Formula  Symmetry  Functional  Result
PrCoGe₂  Cmcm, no. 63  r2SCAN  states at the Fermi level per eV per atom of its element (Pr 5d) 0.37; states at the Fermi level per eV per atom of its element (Co 3d) 0.65; states at the Fermi level per eV per atom of its element (Ge 4s) 0.027; states at the Fermi level per eV per atom of its element (Ge 4p) 0.18
YZnF₆  Fm3̄m, no. 225  r2SCAN  states at the Fermi level per eV per atom of its element (Y 4d) 0.043; states at the Fermi level per eV per atom of its element (Zn 3d) 0.75; states at the Fermi level per eV per atom of its element (F 2p) 0.29